Calculated properties

Crystal; Space group; System; Functional; Remark; Result; experimental value
Hf2Nb5S12V; P1, No. 1; -; HSE; -; enthalpy of formation -1.25 eV per atom; -
Ag2S3SeSiSr; P1, No. 1; -; r²SCAN; signs depend on the cell's orientation; "d11 (SHG) -6.68 pm/V; d22 (SHG) -5.06 pm/V; d23 (SHG) 2.55 pm/V; d33 (SHG) -1.71 pm/V; d16 (SHG) -1.70 pm/V; d13 (SHG) 1.46 pm/V"; -
RbY3F10; P63mc; -; r²SCAN; -; enthalpy of formation -4.30 eV per atom; -
B2Ba2O6Sr; R-3m, No. 166; -; r²SCAN; -; "single-crystal elastic constant C11 167 GPa; single-crystal elastic constant C12 88.4 GPa; single-crystal elastic constant C13 52.5 GPa; single-crystal elastic constant C33 84.5 GPa; single-crystal elastic constant C44 24.7 GPa; single-crystal elastic constant C14 1.0 GPa"; -
Au4Ba2Cd2HgZn; C222, No. 21; -; GGA-PBEsol; -; enthalpy of formation -0.48 eV per atom; -
Ir2SrZn3; P6/mmm, No. 191; -; r²SCAN; -; resistivity–mean free path product along the worst axis 33.4 ×10⁻¹⁶ Ω m²; -
6H-perovskite Ba3NiO9Ru2; -; at 300 K; r2SCAN+U; -; "median mean free path of heat-carrying phonons 25 nm; median group velocity of heat-carrying phonons 2.7 km s⁻¹; median τ of heat-carrying phonons 9.4 ps"; -
FePd3; R-3m, No. 166; -; PBEsol+SOC; -; magnetic moment 1.05 μ_B/atom; FePd3 (Cu3Au type, Pm-3m): saturation moment per atom = 1 μB (approximate value)
InNbNi2O6; R3, No. 146; -; r2SCAN+U; -; magnetic moment 0.00 μ_B/atom; -
ClNdO; P4/nmm, No. 129; Cl-on-O antisite, in the growth that favours it most; r2SCAN with HSE06 band edges; further charges may be stable; "defect formation energy of the +1 charge state for EF at the valence band edge -2.85 eV; defect formation energy of the 0 charge state for EF at the valence band edge 2.61 eV; defect formation energy of the -2 charge state for EF at the valence band edge 15.39 eV"; -
Al2Ba2Mg15; R-3m, No. 166; -; r2SCAN+rVV10; -; enthalpy of formation -0.07 eV per atom; -
Cu4MgSn; F-43m, No. 216; -; PBEsol + spin-orbit coupling; -; "plasma frequency 4.3 eV; r.m.s. band velocity at the Fermi level 0.81 ×10⁶ m/s; total density of states at EF (spin up + spin down) 0.15 per eV per atom; electron–phonon coupling constant λ 0.14; transport electron-phonon coupling constant 0.15; phonon energy ħω where cumulative λtr(ω) reaches λtr/2 12 meV"; -
LaO9V3; C2221, No. 20; -; r²SCAN; -; "largest linear electro-optic coefficient 2.56 pm/V; largest product of the cubed refractive index and the Pockels coefficient 17.7 pm/V; max. EO figure of merit n³r/εr (εr parallel to the field) 1.67 pm/V"; -
Ba2MnO8P2; P21/c, No. 14; -; r2SCAN+U; -; "average Ba vibrational frequency ωav 95 cm⁻¹; average Mn vibrational frequency ωav 191 cm⁻¹; average P vibrational frequency ωav 634 cm⁻¹; average O vibrational frequency ωav 473 cm⁻¹"; -
Al5AsP3Sb; R3m, No. 160; -; PET-OMat-S (machine-learned potential); -; enthalpy of formation -0.45 eV per atom; -
La2FeAl; Cm; -; r²SCAN; -; mean local plus induced spin moment per Fe atom 1.32 μB; -
Ca2Mg3In5; Ibam; -; r²SCAN; -; "plasma energy 3.61 eV; vF,rms 7.15 ×10⁵ m/s; λ × ρ0 28.6 ×10⁻¹⁶ Ω m²; minimum plasma frequency 1.96 eV; maximum plasma frequency 4.33 eV; resistivity × MFP along the best axis 20.8 ×10⁻¹⁶ Ω m²"; -
Cu3W; Immm, No. 71; -; LDA; -; density of states N(E) averaged over approximately EF ± 0.4 eV 0.631 states/eV per atom; -
MgIr2Ga2; P4/mbm; at 6 GPa; optB88-vdW; -; calculated Eg 0.00 eV; -
La2Cu2O5; C2/c; -; r²SCAN; -; "single-crystal elastic constant C44 60.8 GPa; single-crystal elastic constant C55 56.7 GPa; single-crystal elastic constant C66 54.0 GPa; single-crystal elastic constant C15 5.8 GPa; single-crystal elastic constant C25 -1.0 GPa; single-crystal elastic constant C35 -6.9 GPa"; -
non-crystalline La2O3; -; holes trapped by the film itself, mean over sites; HSE; "this method missed its lab check; a learned potential made the glass"; "+1 → 0 charge transition level above the valence band top, atoms fixed in the relaxed structure of charge state +1 2.57 eV; unrelaxed charge transition level, energy below E_CBM, +1 → 0 in the +1 geometry 2.18 eV"; -
Au7Bi2In2Sn; C2/m, No. 12; -; r²SCAN; -; "Vzz(Bi) 14.8 ×10²¹ V/m²; Bi quadrupolar asymmetry parameter ηQ 0.19; magnitude of e²qQ/h at the Bi site 151 MHz; highest zero-field quadrupole resonance frequency of the Bi nuclei 25.1 MHz"; -
CaCdCu4O6; Pmm2, No. 25; +3% biaxial strain in the (100) plane; PBEsol+D3(BJ); -; calculated Eg 0.00 eV; -
YMnCo4; F-43m; -; r2SCAN+rVV10; -; "density of states N(E) averaged over approximately EF ± 0.4 eV 0.836 states/eV per atom; spin polarisation near the Fermi level -63.12 %; maximum atom-resolved spin moment 3.959 μB"; -